First-principles data

[PBEsol] BaCaBeSb₂ (barium calcium beryllium antimonide) (Cmc2₁, No. 36), ε_biax = +1.6% in the (100) plane, all other strains zero: strain energy per atom = 4.055 meV/atom, average in-plane stress (σxx + σyy)/2 (tensile > 0) = 1.358 GPa
[optB88-vdW] potassium niobate (Amm2, No. 38), biaxially strained by -0.8% in the (010) plane: strain energy per atom = 1.791 meV/atom, average in-plane stress (σxx + σyy)/2 (tensile > 0) = -2.664 GPa
[PBEsol] Be₄Se₃O (P-43m, No. 215), -2% [110] uniaxial strain: strain energy per atom = 3.110 meV/atom, uniaxial stress σ (positive in tension) = -3.591 GPa
[PBEsol] Ag₅BrI₄ (I4/mmm, No. 139), biaxially strained by +1% in the (110) plane: strain energy per atom = 1.187 meV/atom, average in-plane stress (σxx + σyy)/2 (tensile > 0) = 0.705 GPa